First-principles data

We ran HSE06+SOC on conduction electrons in V$_2$O$_5$ (space group P2$_1$/c) and found that its thermopower at 900 K for a doping level of 1e+18 cm⁻³ is -737 uV/K, its thermopower at 900 K for a doping level of 1e+19 cm⁻³ is -539 uV/K, its thermopower at 900 K for a doping level of 1e+20 cm⁻³ is -344 uV/K and its thermopower at 900 K for a doping level of 1e+21 cm⁻³ is -167 uV/K.

When a Si–Mg defect pair (Si$_{Ga}$–Mg$_{Ga}$) in wurtzite GaN is calculated with DFT-HSE06, the pair binding energy for Mg$_{Ga}$[-] + Si$_{Ga}$[+] → (Mg$_{Ga}$-Si$_{Ga}$)[0] (positive = bound) is 0.57 eV.